Cd$_5$MgS$_4$Se$_2$ (space group Pmm2, No. 25) / GGA-PBEsol / volume of the conventional unit cell (Z = 1) 305.2 Å³